Y(HSO4)3·H2O [P-1, No. 2] by r²SCAN -> main component Vzz of the EFG tensor at Y 4.31 ×10²¹ V/m², ηQ(Y) 0.63
AlRhF6 [R-3, No. 148], uniaxial strain ∥ [1-100]: -1.5% by r²SCAN -> lowest q = 0 optical phonon frequency ν_opt (minus sign if imaginary) 173.9 1/cm, average ε∞ 2.701, direction-averaged n(0) 1.644
Y4NiTe3 [Cmmm, No. 65] by r2SCAN+rVV10 -> Y 4d partial density of states at the Fermi level per eV per Y atom 0.68, Ni 3d partial density of states at the Fermi level per eV per Ni atom 0.36, Te 5s partial density of states at the Fermi level per eV per Te atom 0.005, Te 5p partial density of states at the Fermi level per eV per Te atom 0.052
Ti3NbCN3 [P4/mmm, No. 123] by WC (remark: doubtful: it includes the strain energy of another functional's geometry) -> formation energy -1.72 eV atom⁻¹
W2CrS4Se2 [P3m1, No. 156], V_S^0 defect (site 3 of 4), simulation box of 36 atoms by rVV10 -> cell spin magnetic moment 0.000 μB, largest atomic spin magnetic moment 0.859 μB
SrAlGe [P-6m2, No. 187] by r²SCAN -> maximum phonon wavenumber 360 1/cm
C14H12O2 [P-1, No. 2] by r2SCAN+rVV10 shifted to the HSE06 gap -> long-wavelength refractive index 1.76, ion-clamped dielectric constant 3.09, index of refraction at 589 nm 1.80, Δn(λ → ∞) 0.347, birefringence at 589 nm 0.393, V-number 22
CsKPdH4(100) slab [I-4m2, No. 119], t_film = 15.2 Å by HSE06 -> specific surface energy 0.14 J/m²
Zn3Te2Se(13-3) slab [Cc, No. 9], terminated by a half-occupied layer of Zn over Zn, from the bulk band edges by r2SCAN+rVV10 -> surface electron affinity 3.70 eV
Sr2CoWO6 (strontium cobalt tungstate) [C2/m, No. 12] by r2SCAN+U shifted to the HSE06 gap -> index of refraction at 56° to the a-axis for a wavelength of 589 nm 2.22, index of refraction along b at a wavelength of 589 nm 2.23, refractive index (589 nm, 21° from c) 2.23
MnPtCr2O8 [Cmmm, No. 65] by r2SCAN+U -> Mn 3d partial density of states at the Fermi level per eV per Mn atom 0.11, Pt 5d partial density of states at the Fermi level per eV per Pt atom 0.25, Cr 3d partial density of states at the Fermi level per eV per Cr atom 0.53, O 2p partial density of states at the Fermi level per eV per O atom 0.18
Ca6VN5 [P6_3/mcm, No. 193] by r²SCAN -> square root of the per-axis mean-square displacement (MSD) of Ca at 0 K 0.050 Å, square root of the per-axis mean-square displacement (MSD) of V at 0 K 0.041 Å, square root of the per-axis mean-square displacement (MSD) of N at 0 K 0.064 Å
KSr2OsTc2O9 [I4/mmm, No. 139] by HSE06 -> computed band gap 1.87 eV
Ni2Ga3 on GaAs(001) by r²SCAN -> specific interface energy γi 1.10 J/m²
TiMoAs4 [Cm, No. 8] by r²SCAN -> real part of the relative permittivity at 633 nm 16, imaginary part of the dielectric function at 633 nm 25
RbLi2ScP2 [P-3m1, No. 164] by GGA-PBEsol -> computed Eg (direct) 0.965 eV
Ba3SrN2F2 [Cm, No. 8] by r²SCAN -> bulk elastic modulus 52 GPa
V3Ru3Pt2 [Pmmm] by r2SCAN + SOC -> MCA constant 0.32 MJ/m³, magnetic anisotropy energy (MAE) 0.074 meV per magnetic atom, spin-only magnetisation 0.15 T
TiO [P-62m], plane: (0 0 1), along: 1 0 0 by r²SCAN -> (001)[100] ideal shear strength 20.2 GPa, shear strain at maximum shear stress 20 %
RbOH·H2O [P21/c] by r²SCAN -> me* along b 0.44 m_0, electron effective mass in a direction tilted 4 degrees from the c axis 0.46 m_0, me* at 4° from the (100) plane normal 0.47 m_0
Sr2YCu2FeO7 [Ima2, No. 46] by r²SCAN -> critical temperature for antiferromagnetic order 253 K, magnetic transition temperature (MFA) 653 K, paramagnetic Curie temperature θp -631 K, spin-wave bandwidth 441 meV, maximum magnon velocity 43 km/s, minimum magnon velocity v_min 15 km/s
CsAgCl4 [C2/c, No. 15] by r2SCAN + SOC -> spin-splitting energy ΔE (VB) 0.00 meV, spin-splitting parameter α of the valence band 0.00 eV Å, spin-splitting energy ΔE (CB) 0.00 meV, spin-splitting strength α in the conduction band 0.00 eV Å
HT-TiPtGe [Pnma, No. 62] by r²SCAN -> V/N 15.6 Å3/atom
TiNi4Ge [C2/m, No. 12] by r²SCAN (remark: metallic, and in good metals electrons carry most of the heat) -> K/G 3.26, longitudinal acoustic velocity 5.80 km/s, transverse sound velocity 2.71 km/s, mean sound velocity vm 3.05 km/s, Debye temperature 400 K, lower limit of lattice thermal conductivity 1.2 W/m-K